formula & symmetry & theory & result \\
\hline
triclinic CoBa3C4 & P-1 & GGA-PBEsol & volume of the unit cell (8 atoms) 159.6 Å³ \\
Fe2P-type Pt2Ge & P-62m & optB86b-vdW & volume of the conventional unit cell (9 atoms) 139.9 Å³ \\